DFT results

With r2SCAN+U shifted to the HSE06 gap, we obtain for O3-sodium cobalt oxide (No. 166) a threshold energy for direct absorption of 1 per micrometer of 4.21 eV, a calculated absorption edge offset above Eg of 0.11 eV, a threshold energy for direct absorption of 10 per micrometer of 4.38 eV, a direct optical absorption coefficient α at λ = 589 nm of 0.00 per μm and an ideal solar cell efficiency for a 0.5 μm thick absorber with direct absorption only of 0.0 %.
Calculations on the francium thallium fluoride Fr2TlF5 (No. 123) with r2SCAN shifted to the HSE06 gap yield a threshold energy for direct absorption of 1 per micrometer of 5.76 eV, a calculated absorption edge offset above Eg of 0.77 eV, a threshold energy for direct absorption of 10 per micrometer of 6.11 eV, a direct optical absorption coefficient α at λ = 589 nm of 0.00 per μm and an ideal solar cell efficiency for a 0.5 μm thick absorber with direct absorption only of 0.0 %.
With r2SCAN shifted to the HSE06 gap, we obtain for the lutetium yttrium vanadium oxide LuYV2O8 (No. 119) a threshold energy for direct absorption of 1 per micrometer of 4.78 eV, a calculated absorption edge offset above Eg of 0.29 eV, a threshold energy for direct absorption of 10 per micrometer of 5.21 eV, a direct optical absorption coefficient α at λ = 589 nm of 0.00 per μm and an ideal solar cell efficiency for a 0.5 μm thick absorber with direct absorption only of 0.0 %.
Calculations on the sodium thallium cerium bromide Na2TlCeBr6 (No. 146) with r2SCAN+U shifted to the HSE06 gap yield a threshold energy for direct absorption of 1 per micrometer of 5.39 eV, a calculated absorption edge offset above Eg of 0.83 eV, a threshold energy for direct absorption of 10 per micrometer of 6.85 eV, a direct optical absorption coefficient α at λ = 589 nm of 0.00 per μm and an ideal solar cell efficiency for a 0.5 μm thick absorber with direct absorption only of 0.0 %.
Calculations on C11H12Cl2 (No. 2) with r2SCAN+rVV10 shifted to the HSE06 gap yield a threshold energy for direct absorption of 1 per micrometer of 5.28 eV, a calculated absorption edge offset above Eg of 0.11 eV, a threshold energy for direct absorption of 10 per micrometer of 5.33 eV, a direct optical absorption coefficient α at λ = 589 nm of 0.00 per μm and an ideal solar cell efficiency for a 0.5 μm thick absorber with direct absorption only of 0.0 %.
With r2SCAN+rVV10 shifted to the HSE06 gap, we obtain for C28H32NiP2S2 (No. 2) a threshold energy for direct absorption of 1 per micrometer of 3.68 eV, a calculated absorption edge offset above Eg of 0.39 eV, a threshold energy for direct absorption of 10 per micrometer of 3.74 eV, a direct optical absorption coefficient α at λ = 589 nm of 0.00 per μm and an ideal solar cell efficiency for a 0.5 μm thick absorber with direct absorption only of 0.7 %.
With r2SCAN+rVV10 shifted to the HSE06 gap, we obtain for BiAsO3 (No. 11) a threshold energy for direct absorption of 1 per micrometer of 3.82 eV, a calculated absorption edge offset above Eg of 1.25 eV, a threshold energy for direct absorption of 10 per micrometer of 4.13 eV, a direct optical absorption coefficient α at λ = 589 nm of 0.00 per μm and an ideal solar cell efficiency for a 0.5 μm thick absorber with direct absorption only of 0.2 %.
Calculations on C14H8I2N4 (P21/c) with r2SCAN+rVV10 shifted to the HSE06 gap yield a threshold energy for direct absorption of 1 per micrometer of 3.12 eV, a calculated absorption edge offset above Eg of 0.00 eV, a threshold energy for direct absorption of 10 per micrometer of 4.62 eV, a direct optical absorption coefficient α at λ = 589 nm of 0.00 per μm and an ideal solar cell efficiency for a 0.5 μm thick absorber with direct absorption only of 3.1 %.
Calculations on C16H16BrNO (No. 4) with r2SCAN+rVV10 shifted to the HSE06 gap yield a threshold energy for direct absorption of 1 per micrometer of 4.38 eV, a calculated absorption edge offset above Eg of 0.00 eV, a threshold energy for direct absorption of 10 per micrometer of 4.38 eV, a direct optical absorption coefficient α at λ = 589 nm of 0.00 per μm and an ideal solar cell efficiency for a 0.5 μm thick absorber with direct absorption only of 0.0 %.
With r2SCAN shifted to the HSE06 gap, we obtain for SnTcF6 (R-3) a threshold energy for direct absorption of 1 per micrometer of 3.76 eV, a calculated absorption edge offset above Eg of 0.02 eV, a threshold energy for direct absorption of 10 per micrometer of 3.89 eV, a direct optical absorption coefficient α at λ = 589 nm of 0.00 per μm and an ideal solar cell efficiency for a 0.5 μm thick absorber with direct absorption only of 0.3 %.
Calculations on the sodium tantalum oxide Na2Ta4O11 (No. 167) with r2SCAN shifted to the HSE06 gap yield a threshold energy for direct absorption of 1 per micrometer of 5.19 eV, a calculated absorption edge offset above Eg of 0.14 eV, a threshold energy for direct absorption of 10 per micrometer of 5.28 eV, a direct optical absorption coefficient α at λ = 589 nm of 0.00 per μm and an ideal solar cell efficiency for a 0.5 μm thick absorber with direct absorption only of 0.0 %.
Calculations on CuK3P2S7 (No. 14) with r2SCAN+rVV10 shifted to the HSE06 gap yield a threshold energy for direct absorption of 1 per micrometer of 3.56 eV, a calculated absorption edge offset above Eg of 0.13 eV, a threshold energy for direct absorption of 10 per micrometer of 3.83 eV, a direct optical absorption coefficient α at λ = 589 nm of 0.00 per μm and an ideal solar cell efficiency for a 0.5 μm thick absorber with direct absorption only of 1.0 %.
Calculations on the barium hafnium titanium oxide Ba3HfTi2O9 (No. 164) with r2SCAN shifted to the HSE06 gap yield a threshold energy for direct absorption of 1 per micrometer of 3.81 eV, a calculated absorption edge offset above Eg of 0.14 eV, a threshold energy for direct absorption of 10 per micrometer of 4.20 eV, a direct optical absorption coefficient α at λ = 589 nm of 0.00 per μm and an ideal solar cell efficiency for a 0.5 μm thick absorber with direct absorption only of 0.2 %.
With r2SCAN shifted to the HSE06 gap, we obtain for Cs3AsO4 (cesium arsenate) (No. 62) a threshold energy for direct absorption of 1 per micrometer of 5.96 eV, a calculated absorption edge offset above Eg of 0.80 eV, a threshold energy for direct absorption of 10 per micrometer of 6.41 eV, a direct optical absorption coefficient α at λ = 589 nm of 0.00 per μm and an ideal solar cell efficiency for a 0.5 μm thick absorber with direct absorption only of 0.0 %.
With r2SCAN shifted to the HSE06 gap, we obtain for the lithium iridium hydride Li3Ir2H9 (No. 194) a threshold energy for direct absorption of 1 per micrometer of 3.07 eV, a calculated absorption edge offset above Eg of 0.14 eV, a threshold energy for direct absorption of 10 per micrometer of 3.25 eV, a direct optical absorption coefficient α at λ = 589 nm of 0.00 per μm and an ideal solar cell efficiency for a 0.5 μm thick absorber with direct absorption only of 3.7 %.
Calculations on CaY2F8 (Cm) with r2SCAN shifted to the HSE06 gap yield a threshold energy for direct absorption of 1 per micrometer of 9.48 eV, a calculated absorption edge offset above Eg of 0.12 eV, a threshold energy for direct absorption of 10 per micrometer of 10.45 eV, a direct optical absorption coefficient α at λ = 589 nm of 0.00 per μm and an ideal solar cell efficiency for a 0.5 μm thick absorber with direct absorption only of 0.0 %.
Calculations on Cs3YB2O6 (No. 164) with r2SCAN shifted to the HSE06 gap yield a threshold energy for direct absorption of 1 per micrometer of 5.24 eV, a calculated absorption edge offset above Eg of 0.89 eV, a threshold energy for direct absorption of 10 per micrometer of 6.98 eV, a direct optical absorption coefficient α at λ = 589 nm of 0.00 per μm and an ideal solar cell efficiency for a 0.5 μm thick absorber with direct absorption only of 0.0 %.
With r2SCAN shifted to the HSE06 gap, we obtain for NbNaK2OF5 (No. 107) a threshold energy for direct absorption of 1 per micrometer of 3.72 eV, a calculated absorption edge offset above Eg of 0.44 eV, a threshold energy for direct absorption of 10 per micrometer of 7.79 eV, a direct optical absorption coefficient α at λ = 589 nm of 0.00 per μm and an ideal solar cell efficiency for a 0.5 μm thick absorber with direct absorption only of 0.4 %.
Calculations on Cs2NaPuCl6 (I4/m) with r2SCAN+rVV10 shifted to the HSE06 gap yield a threshold energy for direct absorption of 1 per micrometer of 4.03 eV, a calculated absorption edge offset above Eg of 0.31 eV, a threshold energy for direct absorption of 10 per micrometer of 6.27 eV, a direct optical absorption coefficient α at λ = 589 nm of 0.00 per μm and an ideal solar cell efficiency for a 0.5 μm thick absorber with direct absorption only of 0.0 %.
Calculations on C6H5Cl2NO (No. 14) with r2SCAN+rVV10 shifted to the HSE06 gap yield a threshold energy for direct absorption of 1 per micrometer of 3.14 eV, a calculated absorption edge offset above Eg of 0.07 eV, a threshold energy for direct absorption of 10 per micrometer of 3.74 eV, a direct optical absorption coefficient α at λ = 589 nm of 0.00 per μm and an ideal solar cell efficiency for a 0.5 μm thick absorber with direct absorption only of 2.9 %.
With r2SCAN+rVV10 shifted to the HSE06 gap, we obtain for C8H7N3O3S (No. 2) a threshold energy for direct absorption of 1 per micrometer of 4.16 eV, a calculated absorption edge offset above Eg of 0.09 eV, a threshold energy for direct absorption of 10 per micrometer of 4.68 eV, a direct optical absorption coefficient α at λ = 589 nm of 0.00 per μm and an ideal solar cell efficiency for a 0.5 μm thick absorber with direct absorption only of 0.0 %.
With r2SCAN+rVV10 shifted to the HSE06 gap, we obtain for C10H12CuN2O8S2 (No. 14) a threshold energy for direct absorption of 1 per micrometer of 5.85 eV, a calculated absorption edge offset above Eg of 1.49 eV, a threshold energy for direct absorption of 10 per micrometer of 6.24 eV, a direct optical absorption coefficient α at λ = 589 nm of 0.00 per μm and an ideal solar cell efficiency for a 0.5 μm thick absorber with direct absorption only of 0.0 %.
With r2SCAN+rVV10 shifted to the HSE06 gap, we obtain for the barium lead bromide BaPbBr4 (No. 123) a threshold energy for direct absorption of 1 per micrometer of 3.78 eV, a calculated absorption edge offset above Eg of 0.26 eV, a threshold energy for direct absorption of 10 per micrometer of 4.77 eV, a direct optical absorption coefficient α at λ = 589 nm of 0.00 per μm and an ideal solar cell efficiency for a 0.5 μm thick absorber with direct absorption only of 0.3 %.
With r2SCAN+rVV10 shifted to the HSE06 gap, we obtain for C13H13BrN2O4 (P-1) a threshold energy for direct absorption of 1 per micrometer of 3.05 eV, a calculated absorption edge offset above Eg of 0.04 eV, a threshold energy for direct absorption of 10 per micrometer of 3.86 eV, a direct optical absorption coefficient α at λ = 589 nm of 0.00 per μm and an ideal solar cell efficiency for a 0.5 μm thick absorber with direct absorption only of 1.9 %.